At the r2SCAN level, ScRuIn5 (No. 123) shows a reflectance dip wavelength of 520 nm and a minimum reflectance of the dip of 51 %.

At the r2SCAN+rVV10 level, Y8As3PSe3 (No. 166) shows an interband part of Im ε(ω) at a photon energy of 0.5 eV of 41, an interband part of Im ε(ω) at a photon energy of 0.75 eV of 19, an interband part of Im ε(ω) at a photon energy of 1 eV of 17, an interband part of Im ε(ω) at a photon energy of 1.25 eV of 11, an interband part of Im ε(ω) at a photon energy of 1.5 eV of 6.5 and an interband part of Im ε(ω) at a photon energy of 2 eV of 3.3.

According to r2SCAN, ordered ScPt2Ge0.5Si0.5 (No. 38) has a mean atomic volume of 16.2 Å³/atom.

At the r2SCAN with HSE06 band edges level, a substitutional Zr impurity at the Sm site (Zr_Sm) in Sr2SmSbO6 (No. 14) (growth conditions most conducive to defect formation) shows an E_form (EF at midgap) of -0.13 eV.

According to r2SCAN+U+rVV10, K2LiVBr6 (No. 12) has an average atomic basin volume of potassium from Bader analysis of 22.7 Å^3, an average atomic basin volume of lithium from Bader analysis of 3.7 Å^3, an average atomic basin volume of vanadium from Bader analysis of 10.2 Å^3 and an average atomic basin volume of bromine from Bader analysis of 37.3 Å^3.

At the r2SCAN level, CaAg4In2 (R-3m) shows a perceptual lightness L* of 90, a CIELAB red-green coordinate a* of -2, a CIE b* of 19 and a C* value in CIELAB color space of 19.

According to HSE06, a C–vacancy defect pair (C_Si–V_Ge) in zinc-blende Si0.5Ge0.5 (No. 216) (chemically ordered alloy) (remark: C_Si–v_Ge(+1) can rearrange into a lower defect; C_Si–v_Ge(0) can rearrange into a lower defect; at or just beyond a band edge in HSE06) has a (+/0) level relative to the valence band maximum of 0.00 eV and a donor ionization energy (+/0) of 1.09 eV.

At the r2SCAN level, Y6TeO12 (No. 148) shows a phonon thermal conductivity κph in the direction where it is highest, from the Boltzmann equation with r2SCAN at room temperature of 7.58 W/(m K).

According to r2SCAN+rVV10, C22H24O8 (No. 2) has an electron effective mass at 3° from the b axis of 2.4 m_0, an electron effective mass at 15° from the normal to the bc plane of 13 m_0 and an electron effective mass along a direction 9° from the reciprocal axis c* of 25 m_0.

According to r2SCAN+D3(BJ)-ATM, KLu2NbO6 (No. 146) has a calculated E_gap of 4.01 eV.

According to r2SCAN+rVV10, Sb10Se3 (No. 166) has a stiffness coefficient c11 of 96.4 GPa, a stiffness coefficient c12 of 29.4 GPa, a stiffness coefficient c13 of 26.3 GPa, a stiffness coefficient c33 of 35.8 GPa, a stiffness coefficient c44 of 33.9 GPa and a stiffness coefficient c14 of 18.2 GPa.

At the r2SCAN level, Mo3RuB3 (No. 63) shows a plasma energy of 3.70 eV, a Fermi-surface rms average of vF of 3.19 ×10⁵ m/s, a λ × ρ0 of 12.6 ×10⁻¹⁶ Ω m², a minimum unscreened plasma frequency of 3.43 eV, a largest intraband plasma frequency of 4.06 eV and a ρλ product along the best axis of 11.1 ×10⁻¹⁶ Ω m².

According to r2SCAN, Li2IrPtCd2In2 (P-4m2) has a plasma energy of 6.54 eV, a Fermi-surface rms average of vF of 9.19 ×10⁵ m/s, a λ × ρ0 of 11.0 ×10⁻¹⁶ Ω m², a minimum unscreened plasma frequency of 6.42 eV, a largest intraband plasma frequency of 6.60 eV and a ρλ product along the best axis of 10.7 ×10⁻¹⁶ Ω m².

At the r2SCAN level, PtN2 (Pa-3) shows a K/μ of 1.57, a longitudinal wave speed cL of 6.70 km s⁻¹, a transverse elastic wave velocity vt of 3.93 km s⁻¹, a Debye velocity of 4.36 km s⁻¹, a TD of 617 K and a minimum phonon thermal conductivity of 1.8 W/(m K).

According to r2SCAN, Li2ZnGeO4 (No. 7) has a maximum polar-mode LO frequency ωLO of 814 cm⁻¹.

According to r2SCAN, Ti5TaCo4 (No. 123) has an incompressibility of 158 GPa.

According to r2SCAN, CaLaNiZn (Amm2) has a plasma energy of 2.89 eV, a Fermi-surface rms average of vF of 3.69 ×10⁵ m/s, a λ × ρ0 of 23.0 ×10⁻¹⁶ Ω m², a minimum unscreened plasma frequency of 2.80 eV, a largest intraband plasma frequency of 3.01 eV and a ρλ product along the best axis of 20.6 ×10⁻¹⁶ Ω m².

At the r2SCAN level, Pa2H2Te3 (No. 71) shows a site-projected magnetic moment of Pa of 0.72 μ_B.

At the r2SCAN level, Co3Ni2 (R-3m) shows a Re(ε) at 633 nm of -11 and an imaginary part of the relative permittivity at 633 nm of 21.

At the r2SCAN+rVV10 level, CrV2Te6 (No. 12) shows a volume dependence of the magnetic moment, ∂ln m/∂ln V of 0.36 and a B of 33.7 GPa.

According to r2SCAN+U, Rb2KPuCl6 (No. 14) has an average atomic basin volume of rubidium from Bader analysis of 29.8 Å^3, an average atomic basin volume of potassium from Bader analysis of 21.2 Å^3, an average atomic basin volume of plutonium from Bader analysis of 20.4 Å^3 and an average atomic basin volume of chlorine from Bader analysis of 38.0 Å^3.

At the r2SCAN level, Sn3S2Se (No. 63) shows a ΔHf of -0.40 eV atom⁻¹.

At the PBEsol level, a (301)-oriented surface of LuCr2Ga4 (No. 139) shows a surface energy per unit area of 1.55 J m-2.

At the r2SCAN level, TiPtAl (No. 189) shows an average atomic basin volume of titanium from Bader analysis of 10.2 Å^3, an average atomic basin volume of platinum from Bader analysis of 30.2 Å^3 and an average atomic basin volume of aluminum from Bader analysis of 7.2 Å^3.